SrPdCoAl5 (Imm2); GGA-PBEsol; cell volume per atom 17.9 Å3/atom